First-principles data

According to DFT (PBE), Co4N (Pm-3m) has a cell volume V (5 atoms) of 51.52 Å³ and a volume per atom of 10.30 Å³. At the MEAM (force field) level, PtNi (Pm-3m) shows a unit cell volume of 25.58 Å³ and a number of atoms in the cell of 2. According to DFT (r2SCAN), Zn3CdTe4 (P-43m) has a volume of the conventional unit cell of 241.3 Å³, a number of formula units Z of 1 and a volume per atom of 30.16 Å³. According to DFT (PBEsol), HfTiN2 (P-3m1) has a unit cell volume of 83.19 Å³ and a number of formula units Z of 2. According to DFT (PBE), W3Nb (Fm-3m) has a unit cell volume (Z = 4) of 263.7 Å³. According to DFT (r2SCAN), GaMoNbTi (P4mm) has a unit cell volume (Z = 1) of 64.56 Å³. At the DFT (PBE) level, FeSi-type CoGe shows a volume of the unit cell (Z = 4) of 99.62 Å³ and a volume per atom of 12.45 Å³. According to CHGNet 0.3.0 (machine-learned potential), Si3GeO8 (R-3) has a cell volume V (hexagonal axes) of 283.8 Å³ and a number of formula units Z of 3. According to MS-PBEl, InMgCa (P4/nmm) has a cell volume V of 173.0 Å³, a number of atoms in the cell of 6 and a volume per atom of 28.83 Å³. At the DFT (r2SCAN) level, NaAlW2O8 (C2/c) shows a conventional cell volume (48 atoms) of 671.0 Å³. At the r²SCAN+U level, murdochite (Cu6PbO8) shows a volume of the conventional unit cell (60 atoms) of 794.4 Å³ and a volume per atom of 13.24 Å³. According to PET-MAD-S 1.6+D3(BJ) (machine-learned potential), YSc4N5 (C2/m) has a unit cell volume (20 atoms) of 236.3 Å³.